Calculated properties

PbMgAsO<sub>4</sub>Cl (space group #15) was studied in DFT (PBEsol), where its cell volume V (Z = 4) equals 508.4 Å³.
Within SevenNet-0 (machine-learned potential), Rb4KF5 (space group I4/m) is found to have a cell volume V (20 atoms) of 457.4 Å³.
silver(II) sulfate (space group #82) was studied in DFT-LDA, where its cell volume V equals 153.4 Å³ and its number of atoms in the cell equals 12.
AlB5N6 (space group P-62m) was studied in PBE+D3(BJ), where its cell volume V (Z = 1) equals 114.0 Å³ and its volume per atom equals 9.501 Å³.
Ir5Ni (space group P4/mmm) was studied in hybrid DFT (HSE06), where its cell volume V equals 80.51 Å³ and its number of atoms in the cell equals 6.
Within DFT (r2SCAN), intermetallic Nd<sub>2</sub>Tl (space group #194) is found to have a cell volume V (Z = 2) of 186.1 Å³.
Within r2SCAN0, intermetallic Sr<sub>2</sub>SnBi<sub>2</sub> (space group #36) is found to have a cell volume V (20 atoms) of 725.2 Å³ and a volume per atom of 36.26 Å³.
cobalt(II,III) oxide (space group #65) was studied in r2SCAN+U+rVV10, where its cell volume V (14 atoms) equals 136.2 Å³.
DyCu3Ga2 (space group P6/mmm) was studied in DFT (r2SCAN), where its cell volume V (6 atoms) equals 93.30 Å³.
Within PET-OMat-S (machine-learned potential), the vanadium iron titanium oxide VFeTiO<sub>5</sub> (space group #8) is found to have a cell volume V (32 atoms) of 379.6 Å³.
C26H10N4Se4 (space group P-1) was studied in SevenNet-0+D3(BJ) (machine-learned potential), where its cell volume V equals 547.9 Å³ and its number of atoms in the cell equals 44.
intermetallic Hg<sub>4</sub>RhNi (space group #139) was studied in HISS, where its cell volume V (12 atoms) equals 244.7 Å³.
the potassium zinc chromium chloride KZnCrCl<sub>6</sub> (space group #163) was studied in r2SCAN+U+rVV10, where its cell volume V equals 458.6 Å³ and its number of atoms in the cell equals 18.
Within DFT (PBE), ordered Cs<sub>0.75</sub>Na<sub>0.25</sub>Pb (space group #63) is found to have a cell volume V (32 atoms) of 1500 Å³.
Pb<sub>5</sub>Se<sub>4</sub>Te (space group #12) was studied in DFT (r2SCAN), where its cell volume V equals 610.0 Å³ and its number of formula units Z equals 2.
the barium yttrium molybdenum oxide Ba<sub>3</sub>Y<sub>2</sub>MoO<sub>9</sub> (space group #71) was studied in DFT (r2SCAN), where its cell volume V equals 930.6 Å³, its number of formula units Z equals 4 and its volume per atom equals 15.51 Å³.
Within hybrid DFT (HSE06), the potassium thallium selenide KTlSe<sub>2</sub> (space group #140) is found to have a cell volume V (Z = 4) of 480.3 Å³ and a volume per atom of 30.02 Å³.
Ti8Ir5Ag3Sn6As2 (space group I-43m) was studied in HSEsol, where its cell volume V (Z = 4) equals 1798 Å³.
Within r2SCAN+rVV10, the zirconium titanium nickel germanide ZrTiNi<sub>2</sub>Ge<sub>2</sub> (space group #160) is found to have a cell volume V (hexagonal axes) of 281.8 Å³ and a number of atoms in the cell of 18.
tin monosulfide (space group #44) was studied in rev-vdW-DF2, where its cell volume V (Z = 2) equals 98.35 Å³.
copper(I) perrhenate (space group #82) was studied in r2SCAN+rVV10, where its cell volume V equals 181.3 Å³, its number of formula units Z equals 2 and its volume per atom equals 15.11 Å³.
Ta2O5 (space group Cmmm) was studied in r2SCAN+rVV10, where its cell volume V (42 atoms) equals 681.2 Å³ and its volume per atom equals 16.22 Å³.
the barium lead hafnium oxide BaPbHf<sub>2</sub>O<sub>6</sub> (space group #123) was studied in DFT-LDA, where its cell volume V (10 atoms) equals 138.1 Å³.
Within r2SCAN+rVV10, the iron chromium oxide Fe<sub>2</sub>Cr<sub>3</sub>O<sub>12</sub> (space group #14) (remark: not the ground state) is found to have a cell volume V of 932.4 Å³ and a number of formula units Z of 4.
the zinc cadmium nickel oxide ZnCdNi<sub>4</sub>O<sub>8</sub> (space group #216) was studied in MACE-MPA-0 (machine-learned potential), where its cell volume V equals 605.5 Å³, its number of atoms in the cell equals 56 and its volume per atom equals 10.81 Å³.
Within PBE+D3, β-Mg3As2 (space group P-3m1) is found to have a cell volume V of 104.3 Å³ and a number of formula units Z of 1.
Al2C (space group P63/mmc) was studied in DFT (r2SCAN), where its cell volume V (Z = 2) equals 78.72 Å³.
Ba6CdAu (space group I4/mmm) was studied in hybrid DFT (HSE06), where its cell volume V equals 813.6 Å³ and its number of atoms in the cell equals 16.
intermetallic MnAu<sub>5</sub> (space group #38) was studied in DFT (PBEsol), where its cell volume V (Z = 2) equals 199.3 Å³ and its volume per atom equals 16.61 Å³.
Pt5Al (space group Cmmm) was studied in DFT (r2SCAN), where its cell volume V (Z = 2) equals 179.2 Å³.
LuNi2B2 (space group C2/c) was studied in DFT (r2SCAN), where its cell volume V (Z = 4) equals 231.2 Å³.
Within optB88-vdW, the niobium tungsten silicide Nb<sub>2</sub>WSi<sub>6</sub> (space group #21) is found to have a cell volume V of 262.3 Å³, a number of atoms in the cell of 18 and a volume per atom of 14.57 Å³.